LaBiSb2 in P4/mmm / r2SCAN+rVV10 / reflectance (450 nm): 64 % / reflectance (550 nm): 65 % / reflectance (633 nm): 65 % / reflectance (650 nm): 65 %
LaAg2In3 in C2/m / DFT (r2SCAN) / reflectance (450 nm): 58 % / reflectance (550 nm): 62 % / reflectance (633 nm): 65 % / reflectance (650 nm): 65 %
ordered TiIn0.5Ga0.5 in P4/mmm / DFT (r2SCAN) / reflectance (450 nm): 45 % / reflectance (550 nm): 48 % / reflectance (633 nm): 48 % / reflectance (650 nm): 48 %
Zr3Pd3Al2 in P6_3/mcm / DFT (r2SCAN) / reflectance (450 nm): 53 % / reflectance (550 nm): 57 % / reflectance (633 nm): 57 % / reflectance (650 nm): 56 %
ScZr3Ru4 in Pmmm / DFT (r2SCAN) / reflectance (450 nm): 47 % / reflectance (550 nm): 48 % / reflectance (633 nm): 54 % / reflectance (650 nm): 54 %
Tm2OsB6 in Pbam / DFT (r2SCAN) / reflectance (450 nm): 44 % / reflectance (550 nm): 45 % / reflectance (633 nm): 44 % / reflectance (650 nm): 43 %
Y3IrPt2Sn3 in P-62m / DFT (r2SCAN) / reflectance (450 nm): 44 % / reflectance (550 nm): 47 % / reflectance (633 nm): 48 % / reflectance (650 nm): 48 %
ScNi3Zn9 in C2/m / DFT (r2SCAN) / reflectance (450 nm): 56 % / reflectance (550 nm): 55 % / reflectance (633 nm): 57 % / reflectance (650 nm): 58 %
La2IrGa2 in C2/m / DFT (r2SCAN) / reflectance (450 nm): 52 % / reflectance (550 nm): 51 % / reflectance (633 nm): 51 % / reflectance (650 nm): 51 %
FePd2Pt5 in I4/mmm / DFT (r2SCAN) / reflectance (450 nm): 70 % / reflectance (550 nm): 72 % / reflectance (633 nm): 73 % / reflectance (650 nm): 73 %
Mg3Pt12Bi in P4/mmm / DFT (r2SCAN) / reflectance (450 nm): 59 % / reflectance (550 nm): 64 % / reflectance (633 nm): 64 % / reflectance (650 nm): 64 %
Sr2Bi3 in Pnna / r2SCAN+rVV10 / reflectance (450 nm): 39 % / reflectance (550 nm): 44 % / reflectance (633 nm): 49 % / reflectance (650 nm): 50 %
Ca2TiPt3Si4 in P-4m2 / DFT (r2SCAN) / reflectance (450 nm): 50 % / reflectance (550 nm): 63 % / reflectance (633 nm): 60 % / reflectance (650 nm): 59 %
Y4GeBiTe2 in P2/m / r2SCAN+rVV10 / reflectance (450 nm): 32 % / reflectance (550 nm): 38 % / reflectance (633 nm): 38 % / reflectance (650 nm): 38 %
CuZnGa in F-43m / DFT (r2SCAN) / reflectance (450 nm): 60 % / reflectance (550 nm): 69 % / reflectance (633 nm): 83 % / reflectance (650 nm): 84 %
Y3Te2Se in C2/m / r2SCAN+rVV10 / reflectance (450 nm): 15 % / reflectance (550 nm): 34 % / reflectance (633 nm): 52 % / reflectance (650 nm): 56 %